Calculated properties

With r²SCAN+D3(BJ), we obtain for HfS4Sn (P-3m1) (2 + 2 superlattice) (remark: doubtful) a lattice thermal conductivity (κxx + κyy + κzz)/3 at 300 K of 9.906 W/m·K, a κph(300 K) perpendicular to the c axis of 14.36 W/m·K, a lattice contribution to the c-axis thermal conductivity at 300 K of 1.002 W/m·K and a Tr(κL)/3 at 300 K with zero isotopic mass variance of 10.08 W/m·K.

With PET-OMat-S (machine-learned potential), we obtain for CdSe (Pmmn) a lattice thermal conductivity (κxx + κyy + κzz)/3 at 300 K of 1.770 W/m·K and a Tr(κL)/3 at 300 K with zero isotopic mass variance of 1.783 W/m·K. Measurements on CdSe (wurtzite, P63mc) find a thermal conductivity of 6.2 W/(m K) (single crystal).

With r2SCAN meta-GGA, we obtain for LiNbO3-type LiO3Ta (+1.5% biaxial strain in the (0001) plane) a lattice thermal conductivity (κxx + κyy + κzz)/3 at 300 K of 5.084 W/m·K, a κph(300 K) perpendicular to the c axis of 4.530 W/m·K, a lattice contribution to the c-axis thermal conductivity at 300 K of 6.191 W/m·K and a Tr(κL)/3 at 300 K with zero isotopic mass variance of 5.092 W/m·K. Measurements on unstrained LiO3Ta (R3c) find a thermal conductivity of 4.2 W/(m K) (single crystal).

With r2SCAN meta-GGA, we obtain for LiN2Ta (I-42d) a lattice thermal conductivity (κxx + κyy + κzz)/3 at 300 K of 14.62 W/m·K, a κph(300 K) perpendicular to the c axis of 11.43 W/m·K, a lattice contribution to the c-axis thermal conductivity at 300 K of 21.01 W/m·K and a Tr(κL)/3 at 300 K with zero isotopic mass variance of 14.67 W/m·K.

Calculations on S2Si (Pna2_1) with PET-OMat-S+D3(BJ) (machine-learned potential) yield a lattice thermal conductivity (κxx + κyy + κzz)/3 at 300 K of 6.539 W/m·K and a Tr(κL)/3 at 300 K with zero isotopic mass variance of 6.606 W/m·K.

With PET-OMat-S+D3(BJ) (machine-learned potential), we obtain for MgTe4Zn3 (P-43m) a lattice thermal conductivity (κxx + κyy + κzz)/3 at 300 K of 10.69 W/m·K and a Tr(κL)/3 at 300 K with zero isotopic mass variance of 11.04 W/m·K.

Calculations on HfO8Si2Ti (C222) (-1.5% uniaxial strain along [010]) with PET-MAD-S 1.6+D3(BJ) (machine-learned potential) yield a lattice thermal conductivity (κxx + κyy + κzz)/3 at 300 K of 3.232 W/m·K and a Tr(κL)/3 at 300 K with zero isotopic mass variance of 3.235 W/m·K.

With PET-MAD-S 1.6 (machine-learned potential), we obtain for As8B3Ga5 (R3m) a lattice thermal conductivity (κxx + κyy + κzz)/3 at 300 K of 28.98 W/m·K, a κph(300 K) perpendicular to the c axis of 31.92 W/m·K, a lattice contribution to the c-axis thermal conductivity at 300 K of 23.11 W/m·K and a Tr(κL)/3 at 300 K with zero isotopic mass variance of 29.77 W/m·K.

Calculations on 1T-S2Zr with PET-OMAD-S+D3(BJ) (machine-learned potential) yield a lattice thermal conductivity (κxx + κyy + κzz)/3 at 300 K of 12.52 W/m·K, a κph(300 K) perpendicular to the c axis of 16.39 W/m·K, a lattice contribution to the c-axis thermal conductivity at 300 K of 4.790 W/m·K and a Tr(κL)/3 at 300 K with zero isotopic mass variance of 12.84 W/m·K. When it is measured, the thermal conductivity is 2.22 W/(m K).

Calculations on Al5AsSb4 (I-4) (at 1.5 GPa) with PET-OMat-S+D3(BJ) (machine-learned potential) yield a lattice thermal conductivity (κxx + κyy + κzz)/3 at 300 K of 27.82 W/m·K, a κph(300 K) perpendicular to the c axis of 28.34 W/m·K, a lattice contribution to the c-axis thermal conductivity at 300 K of 26.78 W/m·K and a Tr(κL)/3 at 300 K with zero isotopic mass variance of 28.26 W/m·K.

With r2SCAN meta-GGA, we obtain for MgZn2O3 (P3m1) (at 15 GPa) a lattice thermal conductivity (κxx + κyy + κzz)/3 at 300 K of 27.84 W/m·K, a κph(300 K) perpendicular to the c axis of 30.62 W/m·K, a lattice contribution to the c-axis thermal conductivity at 300 K of 22.28 W/m·K and a Tr(κL)/3 at 300 K with zero isotopic mass variance of 29.59 W/m·K.

With PET-OMAD-S (machine-learned potential), we obtain for cubic InP (F-43m) (+1.2% shear strain between [110] and [001]) a lattice thermal conductivity (κxx + κyy + κzz)/3 at 300 K of 57.66 W/m·K and a Tr(κL)/3 at 300 K with zero isotopic mass variance of 58.23 W/m·K. As measured, unstrained InP (cubic, F-43m) has a thermal conductivity of 68 W/(m K) (300 K).